First-principles data

Q: What does HSE give for Ba4Cu2Au intermetallic (P1) (Cm order)?
A: The density of states within about 0.4 eV of the Fermi level is 0.677 states/eV per atom.

Task: estimate the r²SCAN result for copper hafnium arsenide (Cu2HfAs2) (P-3m1).
Answer: density of states within about 0.4 eV of the Fermi level 0.159 states/eV per atom

Q: What does rev-vdW-DF2 give for ordered Hf0.5Ti0.5Br1.5Cl1.5 (P31m) (3 + 3 superlattice) (remark: doubtful: differences from other cells or methods may come from unequal k-meshes, smearings or other settings)?
A: The density of states within about 0.4 eV of the Fermi level is 0.557 states/eV per atom, the spin polarisation near the Fermi level is 37.41 % and the largest spin moment on one atom is 0.351 μB.

Task: estimate the TM result for niobium molybdenum selenide (NbMoSe4) (P-3m1).
Answer: density of states within about 0.4 eV of the Fermi level 0.394 states/eV per atom

Q: What does GGA-PBEsol give for a Co(Ni) center in Cu3Au-type MnNi3 (1 in 24)?
A: The density of states within about 0.4 eV of the Fermi level is 1.179 states/eV per atom, the spin polarisation near the Fermi level is 17.48 %, the net spin moment of the cell is 36.93 μB and the largest spin moment on one atom is 3.028 μB.

Q: What does r2SCAN+D3(BJ) give for a neutral v(P) center (next to 1 Au, 1 P and 2 Pd) in palladium gold phosphide (Pd3AuP8) (R-3) (24-atom cell)?
A: The density of states within about 0.4 eV of the Fermi level is 0.274 states/eV per atom.

Q: What does r²SCAN give for a Cr(Ti) center (15-fold site) in hexagonal Ti5Si3 (1 in 20)?
A: The density of states within about 0.4 eV of the Fermi level is 0.645 states/eV per atom, the spin polarisation near the Fermi level is 8.27 % and the largest spin moment on one atom is 2.895 μB.

Q: What does GGA-PBEsol give for a Pt(Pd) center in barium palladium gold boride (Ba2Pd6AuB) (R-3m) (1 in 24)?
A: The density of states within about 0.4 eV of the Fermi level is 0.273 states/eV per atom.